{"formula": "monoclinic Pd8GeAs2", "sg": "#12", "xc": "r2SCAN", "E_above_hull [meV/atom]": 12, "atomisation energy per atom [eV per atom]": 4.25, "density of states at the Fermi energy [per eV per atom]": 0.36, "band value of the electronic specific heat coefficient [mJ/(mol K²)]": 9.2, "mass density [g cm⁻³]": 10.6}
{"formula": "orthorhombic GaIrYLa", "sg": "#38", "xc": "r2SCAN", "E_above_hull [meV/atom]": 76, "atomisation energy per atom [eV per atom]": 5.25, "density of states at the Fermi energy [per eV per atom]": 0.75, "band value of the electronic specific heat coefficient [mJ/(mol K²)]": 7.08, "mass density [g cm⁻³]": 8.39, "formation energy with SOC [eV per atom]": -0.735}